We ran HSE06 + SOC on n-type conduction in CuTaO3 (Pnma) and found that its absolute Seebeck coefficient S(T = 600 K) at doping level N = 1e+18 cm⁻³ is -706 uV/K, its absolute Seebeck coefficient S(T = 600 K) at doping level N = 1e+19 cm⁻³ is -508 uV/K, its absolute Seebeck coefficient S(T = 600 K) at doping level N = 1e+20 cm⁻³ is -316 uV/K and its absolute Seebeck coefficient S(T = 600 K) at doping level N = 1e+21 cm⁻³ is -137 uV/K.
When n-type conduction in B4C (Cm) is calculated with HSE06 + SOC, the absolute Seebeck coefficient S(T = 600 K) at doping level N = 1e+18 cm⁻³ is -685 uV/K, the absolute Seebeck coefficient S(T = 600 K) at doping level N = 1e+19 cm⁻³ is -487 uV/K, the absolute Seebeck coefficient S(T = 600 K) at doping level N = 1e+20 cm⁻³ is -293 uV/K and the absolute Seebeck coefficient S(T = 600 K) at doping level N = 1e+21 cm⁻³ is -126 uV/K.
When hole-type charge carriers in Na3H5Se4O16 (P-1) is calculated with r2SCAN + SOC (remark: The holes are so heavy that they may hop rather than move in bands, which the calculation assumes), the absolute Seebeck coefficient S(T = 600 K) at doping level N = 1e+18 cm⁻³ is 854 uV/K, the absolute Seebeck coefficient S(T = 600 K) at doping level N = 1e+19 cm⁻³ is 655 uV/K, the absolute Seebeck coefficient S(T = 600 K) at doping level N = 1e+20 cm⁻³ is 457 uV/K and the absolute Seebeck coefficient S(T = 600 K) at doping level N = 1e+21 cm⁻³ is 258 uV/K.
When electrons in Sc2GeSe4 (Fd-3m) is calculated with HSE06 + SOC, the absolute Seebeck coefficient S(T = 600 K) at doping level N = 1e+18 cm⁻³ is -724 uV/K, the absolute Seebeck coefficient S(T = 600 K) at doping level N = 1e+19 cm⁻³ is -526 uV/K, the absolute Seebeck coefficient S(T = 600 K) at doping level N = 1e+20 cm⁻³ is -329 uV/K and the absolute Seebeck coefficient S(T = 600 K) at doping level N = 1e+21 cm⁻³ is -145 uV/K.
When hole-type charge carriers in HfZr2Ni3PdAs4 (Pm) is calculated with r2SCAN + SOC (remark: The undoped crystal's own electrons and holes change the coefficient by 10 μV/K or more up to 10²¹ per cm³ at 300 K, up to 10²¹ at 600 K and up to 10²¹ at 900 K, and the second set's often at heavier doping and lower temperature too. Those values, of which some even have their sign reversed, hang on the overlap, and on giving electrons and holes the same relaxation time. r2SCAN can close a real gap. HSE06 gives these bands no gap), the absolute Seebeck coefficient S(T = 600 K) at doping level N = 1e+18 cm⁻³ is -9 uV/K, the absolute Seebeck coefficient S(T = 600 K) at doping level N = 1e+19 cm⁻³ is -9 uV/K, the absolute Seebeck coefficient S(T = 600 K) at doping level N = 1e+20 cm⁻³ is -6 uV/K and the absolute Seebeck coefficient S(T = 600 K) at doping level N = 1e+21 cm⁻³ is 17 uV/K.
We ran r2SCAN + SOC on hole-type charge carriers in pre-perovskite PbTiO3 (I4/m) and found that its absolute Seebeck coefficient S(T = 600 K) at doping level N = 1e+18 cm⁻³ is 701 uV/K, its absolute Seebeck coefficient S(T = 600 K) at doping level N = 1e+19 cm⁻³ is 504 uV/K, its absolute Seebeck coefficient S(T = 600 K) at doping level N = 1e+20 cm⁻³ is 315 uV/K and its absolute Seebeck coefficient S(T = 600 K) at doping level N = 1e+21 cm⁻³ is 168 uV/K.
When n-type conduction in Ca5As3F (I4/mcm) is calculated with r2SCAN + SOC, the absolute Seebeck coefficient S(T = 600 K) at doping level N = 1e+18 cm⁻³ is -628 uV/K, the absolute Seebeck coefficient S(T = 600 K) at doping level N = 1e+19 cm⁻³ is -430 uV/K, the absolute Seebeck coefficient S(T = 600 K) at doping level N = 1e+20 cm⁻³ is -240 uV/K and the absolute Seebeck coefficient S(T = 600 K) at doping level N = 1e+21 cm⁻³ is -87 uV/K.
When n-type conduction in Ba2YCu5S6 (C2/m) is calculated with HSE06 + SOC, the absolute Seebeck coefficient S(T = 600 K) at doping level N = 1e+18 cm⁻³ is -572 uV/K, the absolute Seebeck coefficient S(T = 600 K) at doping level N = 1e+19 cm⁻³ is -373 uV/K, the absolute Seebeck coefficient S(T = 600 K) at doping level N = 1e+20 cm⁻³ is -177 uV/K and the absolute Seebeck coefficient S(T = 600 K) at doping level N = 1e+21 cm⁻³ is -58 uV/K.